Compound, Symmetry, Case, Theory, Remark, Result
HfZr₂C₃, "I4/mmm, No. 139", "boron substitutional on carbon (BC) (next to 4 Hf and 2 Zr), 1/15 substitution", HSE06, doubtful: it includes the strain energy of another functional's geometry, substitution energy 1.41 eV
MnFe₃PtNi₃, "Imm2, No. 44", "zinc substitutional on nickel (ZnNi) (site 2 of 3), with 8.33% zinc", PBEsol, -, cell parameter a 3.583 Å; lattice constant b 3.581 Å; c-axis length 14.45 Å; average of the 12 shortest interatomic distances from the doping site 2.536 Å; relative change in volume per atom 0.945 %
MgGeS₂, "P4/mmm, No. 123", -, PBEsol, -, shear modulus (VRH average) 50.22 GPa; Young's modulus E in the Hill approximation 123.2 GPa; elastic constant C11 143.4 GPa; elastic constant C12 59.48 GPa; elastic constant C13 23.25 GPa; elastic constant C33 175.8 GPa
CeAgI6, P-1, -, r2SCAN+rVV10, -, Ag-site Vzz 3.35 ×10²¹ V/m²; EFG asymmetry (Ag) 0.12
CaMgAuAl, Cmc21, -, r2SCAN, -, second-order elastic constant C11 109 GPa; second-order elastic constant C12 41.7 GPa; second-order elastic constant C13 51.4 GPa; second-order elastic constant C22 81.9 GPa; second-order elastic constant C23 30.8 GPa; second-order elastic constant C33 90.8 GPa
K2LiMoCl6, R-3m, -, r2SCAN+U+rVV10, -, ΔHf -1.86 eV per atom
La₂NiTiO₆, "P2₁/c, No. 14", -, r2SCAN+U, -, average volume per atom 12.2 Å^3/atom
TiCoPdAl, "F-43m, No. 216", -, r2SCAN, -, Ti 3d partial density of states at the Fermi level per eV per Ti atom 0.75; Co 3d partial density of states at the Fermi level per eV per Co atom 0.27; Pd 4d partial density of states at the Fermi level per eV per Pd atom 0.20; Al 3p partial density of states at the Fermi level per eV per Al atom 0.20
Cs₄AuF, "Cmcm, No. 63", -, r2SCAN, -, saturation magnetic polarisation Js 0.017 T; spin polarisation at the Fermi level 38 %
SrAu₂ZnSn, "C2, No. 5", -, SG4, -, N(E) within ~0.4 eV of EF 0.442 states/eV per atom
LaTaNbRu₂, "I-4m2, No. 119", -, r2SCAN, -, ΔHf -0.26 eV per atom
beta-CsBiS₂, -, -, r2SCAN+rVV10, -, second-order elastic constant C11 26.3 GPa; second-order elastic constant C12 16.4 GPa; second-order elastic constant C13 10.0 GPa; second-order elastic constant C22 46.4 GPa; second-order elastic constant C23 18.5 GPa; second-order elastic constant C33 45.5 GPa